In4AlSb5 [R3m] / DFT-PBEsol / unit cell volume (hexagonal axes): 1005 Å³ / number of formula units Z: 3